Compound, Symmetry, Method, Remark, Net magnetic moment [μB/formula unit]
MnFe11Ir4, Pm-3m, OFR2, another spin order may be lower, 36.25